Simulation summary

Ca2Rh4GaAs3 (space group #115) by r²SCAN -> modulus of the gallium nuclear quadrupole coupling e²Qq/h 21.6 MHz, highest Ga NQR frequency 10.8 MHz
TiPd9Al2 (space group P4/mmm) by r²SCAN -> modulus of the aluminum nuclear quadrupole coupling e²Qq/h 0.167 MHz, highest Al NQR frequency 0.050 MHz
Na2LiGaP2 (space group Cmce) by r²SCAN -> modulus of the gallium nuclear quadrupole coupling e²Qq/h 1.35 MHz, highest Ga NQR frequency 0.679 MHz
KBaPSe4 (space group #62) by r2SCAN+rVV10 -> modulus of the barium nuclear quadrupole coupling e²Qq/h 34.1 MHz, highest Ba NQR frequency 17.5 MHz, zz component of the P electric-field-gradient tensor in its principal axis system 0.73 ×10²¹ V/m², EFG asymmetry parameter η at the P site 0.06
ZrRuAl2 (space group #123) by r²SCAN -> modulus of the ruthenium nuclear quadrupole coupling e²Qq/h 29.7 MHz, highest Ru NQR frequency 8.91 MHz, zz component of the Al electric-field-gradient tensor in its principal axis system -1.01 ×10²¹ V/m², EFG asymmetry parameter η at the Al site 0.00, modulus of the aluminum nuclear quadrupole coupling e²Qq/h 3.60 MHz, highest Al NQR frequency 1.08 MHz
BaMg2F7 (space group #65) by r²SCAN -> modulus of the magnesium nuclear quadrupole coupling e²Qq/h 7.22 MHz, highest Mg NQR frequency 1.93 MHz
BaIn6Ge2 (space group #123) by r²SCAN -> modulus of the germanium nuclear quadrupole coupling e²Qq/h 25.3 MHz, highest Ge NQR frequency 4.21 MHz
ScZrPd2 (space group #123) by r²SCAN -> modulus of the palladium nuclear quadrupole coupling e²Qq/h 3.11 MHz, highest Pd NQR frequency 0.933 MHz
La4InGa2 (space group #166) by r²SCAN -> modulus of the gallium nuclear quadrupole coupling e²Qq/h 3.90 MHz, highest Ga NQR frequency 1.95 MHz
Sr3ZnO (space group Pm-3m) by r2SCAN+rVV10 -> modulus of the zinc nuclear quadrupole coupling e²Qq/h 2.00 MHz, highest Zn NQR frequency 0.599 MHz, zz component of the O electric-field-gradient tensor in its principal axis system -0.07 ×10²¹ V/m², EFG asymmetry parameter η at the O site 0.00, modulus of the oxygen nuclear quadrupole coupling e²Qq/h 0.045 MHz, highest O NQR frequency 0.014 MHz
Zn2Ga7Al2 (space group #12) by r²SCAN -> modulus of the aluminum nuclear quadrupole coupling e²Qq/h 4.24 MHz, highest Al NQR frequency 1.18 MHz
BaCuSi (space group #198) by r²SCAN -> modulus of the copper nuclear quadrupole coupling e²Qq/h 32.8 MHz, highest Cu NQR frequency 16.4 MHz, zz component of the Si electric-field-gradient tensor in its principal axis system 1.03 ×10²¹ V/m², EFG asymmetry parameter η at the Si site 0.00